Calculated properties

crystal & symmetry & functional & density of states within about 0.4 eV of the Fermi level [states/eV per atom] \\
\hline
YHf$_2$C$_3$ & No. 164 & DFT-r2SCAN & 0.321 \\